With PBE, we obtain for MnS (I-4m2, no. 119) a magnetic moment per formula unit of 0.00 μB.
With r²SCAN+rVV10, we obtain for Cu<sub>4</sub>TeS<sub>3</sub> (Pmn2<sub>1</sub>, no. 31) a magnetic moment per formula unit of 0.00 μB.
With r2SCAN, we obtain for NiPd<sub>11</sub>Tl<sub>4</sub>H<sub>3</sub> (P4mm, no. 99) (remark: the magnetic order is undecided) a magnetic moment per formula unit of 0.51 μB.
With r²SCAN+rVV10, we obtain for BaPd<sub>3</sub>O<sub>7</sub> (R-3, no. 148) a magnetic moment per formula unit of 0.00 μB.
Calculations on Ca2MnOsO6 (P21/c) with r2SCAN yield a magnetic moment per formula unit of 0.00 μB.
Calculations on BeCO<sub>3</sub> (Ama2, no. 40) with PBE yield a magnetic moment per formula unit of 0.00 μB.
Calculations on La<sub>2</sub>TiWS<sub>6</sub> (P4/mcc, no. 124) with r²SCAN+rVV10 yield a magnetic moment per formula unit of 0.00 μB.
With r2SCAN, we obtain for Sr3AsN (Pm-3m) a magnetic moment per formula unit of 0.00 μB.
With r2SCAN, we obtain for Mn<sub>3</sub>Pt<sub>2</sub>Fe<sub>3</sub> (R-3m, no. 166) (remark: not the ground state) a magnetic moment per formula unit of 21.45 μB.
Calculations on Cd<sub>4</sub>(OH)ICl<sub>2</sub>F<sub>4</sub> (R-3m, no. 166) with HSE06+D3 yield a magnetic moment per formula unit of 0.00 μB.
Calculations on ScZrOs<sub>2</sub> (Fm-3m, no. 225) with r2SCAN yield a magnetic moment per formula unit of 0.00 μB.
Calculations on Fr2CoF5 (Pmmm) with r²SCAN+U yield a magnetic moment per formula unit of 0.00 μB.
Calculations on CsK<sub>2</sub>MnO<sub>4</sub> (I-42m, no. 121) with optB86b-vdW+U+SOC (remark: other calculations of this phase find no net moment) yield a magnetic moment per formula unit of 2.00 μB.
Calculations on Nb<sub>6</sub>AlSn (Pm-3, no. 200) with r2SCAN (remark: the magnetic order is undecided) yield a magnetic moment per formula unit of 1.32 μB.
With r2SCAN, we obtain for YZrMn<sub>4</sub> (F-43m, no. 216) a magnetic moment per formula unit of 0.00 μB.
With SCAN+rVV10, we obtain for Co2AlSn (I4/mmm) (remark: another spin order may be lower) a magnetic moment per formula unit of 1.45 μB.